trigonal In7GaSe4S4 (P3m1), -0.75% uniaxial strain parallel to [0001] by HSE06+D3 → calculated band gap Eg 1.41 eV
triclinic sodium beryllium tin fluoride (Na2BeSnF6) (P1) by DFT-HSE06 → calculated smallest direct band-gap energy Eg,dir 6.06 eV, calculated electronic band gap Eg with SOC included 5.60 eV, calculated direct band gap with SOC 6.02 eV
Ra2Ta5O9 (P4/mmm) by Eliashberg theory (on r²SCAN's linear response, with PBEsol's spin-orbit correction) → γ (r2SCAN, with SOC correction if any) 6.12 mJ/(mol K²), anisotropic Eliashberg Tc (r2SCAN, with any spin-orbit correction) 3.0 K, λ 0.23, superconducting critical temperature Tc from the isotropic Eliashberg equations 0.0 K, λ⟨ω²⟩ (r2SCAN, with any SOC correction) 365 meV², r2SCAN logarithmically averaged phonon energy ħω_log, with the spin-orbit coupling correction if any 29.5 meV
rhombohedral sodium holmium yttrium selenide (Na4Ho3YSe8) (R-3m) by r²SCAN+rVV10 → formation energy from the elements -1.99 eV per atom
tetragonal strontium copper aluminum silicide (SrCuAl2Si) (I4mm) by DFT-r2SCAN → stiffness matrix element C11 139 GPa, stiffness matrix element C12 51.3 GPa, stiffness matrix element C13 43.9 GPa, stiffness matrix element C33 143 GPa, stiffness matrix element C44 71.3 GPa, stiffness matrix element C66 63.3 GPa
Pnma TiB (001) on P6_3/mmc TiSe (10-10) by r²SCAN+rVV10 → work of separation 2.67 J m⁻², closest atomic contact across the interface 2.09 angstrom, contact potential difference -0.16 eV
omeiite (OsAs2) (Pnnm), electrons by HSE06 with spin–orbit coupling → Seebeck coefficient S at T = 900 K and doping concentration 1e+18 cm⁻³ -681 μV K⁻¹, Seebeck coefficient S at T = 900 K and doping concentration 1e+19 cm⁻³ -511 μV K⁻¹, Seebeck coefficient S at T = 900 K and doping concentration 1e+20 cm⁻³ -318 μV K⁻¹, Seebeck coefficient S at T = 900 K and doping concentration 1e+21 cm⁻³ -156 μV K⁻¹
tetragonal Mg-Au-Zn compound MgAu5Zn4 (P4/mmm) by DFT-r2SCAN → interband imaginary permittivity ε″ at 0.5 eV 67, interband imaginary permittivity ε″ at 0.75 eV 25, interband imaginary permittivity ε″ at 1 eV 21, interband imaginary permittivity ε″ at 1.25 eV 14, interband imaginary permittivity ε″ at 1.5 eV 12, interband imaginary permittivity ε″ at 2 eV 15